DFT results

HSE06+D3(BJ) predicts that Hf1 Pt1 S2 Se2 (#164) has a unit-cell volume of 125.5 Å³ and a number of atoms in the cell of 6.
DFT-LDA predicts that Ca1 Ge2 Mg1 Rh2 (#164) has a conventional cell volume of 104.1 Å³, a number of atoms in the cell of 6 and a volume per atom of 17.35 Å³.
r2SCAN meta-GGA predicts that U3Hf9Re2 (P63/mmc) has a volume of the unit cell of 597.0 Å³ and a number of atoms in the cell of 28.
DFT (PBEsol) predicts that Ba3 Fe1 Nb2 O9 (#164) has a cell volume V (Z = 1) of 200.4 Å³ and a volume per atom of 13.36 Å³.
DFT (PBEsol) gives As1 Au1 C2 Hf4 (#187) a cell volume V of 125.8 Å³ and a number of formula units Z of 1.
DFT (PBE) gives Y4Fe9Ge5 (R3m) a unit cell volume (hexagonal axes) of 842.9 Å³ and a number of formula units Z of 3.
EAM (force field) gives Fe1 Ni3 (#65) a cell volume (Z = 2) of 88.46 Å³.
r²SCAN+rVV10 predicts that Ge4 Lu3 Sc1 (#8) has a volume of the unit cell of 324.2 Å³, a number of formula units Z of 2 and a volume per atom of 20.27 Å³.
r²SCAN+rVV10 predicts that Bi4InS7 (Cm) has a unit cell volume of 593.3 Å³ and a number of formula units Z of 2.
HISS gives Mg1 N1 Zr2 (#12) (remark: doubtful) a volume of the unit cell of 142.6 Å³ and a number of formula units Z of 2.
PET-OMat-S+D3(BJ) (machine-learned potential) predicts that Rb2SeCl4I2 (I4/mmm) has a volume of the unit cell of 586.3 Å³ and a number of atoms in the cell of 18.
PET-OMat-S (machine-learned potential) gives Cu1 Hf1 Na1 Se3 (#62) a unit-cell volume (Z = 4) of 543.0 Å³.
DFT-LDA gives In1 Ti1 Zn1 Zr1 (#99) a conventional cell volume of 69.61 Å³ and a number of atoms in the cell of 4.
r2SCAN meta-GGA predicts that LaY2Cu3Si3 (P-6m2) has a unit cell volume of 175.1 Å³ and a number of atoms in the cell of 9.
r2SCAN meta-GGA gives C1 Ga1 Ti2 (#166) a unit cell volume (hexagonal axes, 12 atoms) of 163.1 Å³.
r²SCAN+rVV10 predicts that Cs1 Sb1 Sn1 Te3 (#11) has a unit cell volume of 477.4 Å³ and a number of atoms in the cell of 12.
PBE+D3(BJ) gives MoSeTe (P63mc) a conventional cell volume of 130.1 Å³ and a number of atoms in the cell of 6.
DFT (PBE) gives hcp Os a unit cell volume (2 atoms) of 28.54 Å³.
HSE06+D3 gives Cl6 Hf1 Na2 (#148) a unit cell volume (hexagonal axes) of 668.2 Å³ and a number of formula units Z of 3.
r²SCAN+rVV10 predicts that Br6 Na2 Pt1 (#225) has a unit cell volume (36 atoms) of 1028 Å³.
PBE+D4 gives Ga4Al3N4P3 (Cm) a volume of the conventional unit cell of 403.7 Å³ and a number of formula units Z of 2.
r2SCAN meta-GGA gives hexagonal Ni3Sn a unit cell volume (8 atoms) of 100.2 Å³ and a volume per atom of 12.53 Å³.
DFT (PBEsol) gives C4 Mg1 N4 S4 Zn1 (#82) (remark: doubtful: two programs disagree under PBEsol) a unit cell volume of 615.9 Å³ and a number of formula units Z of 2.
RPBE predicts that Ba2TiSnO6 (Fm-3m) has a unit-cell volume of 572.2 Å³ and a number of formula units Z of 4.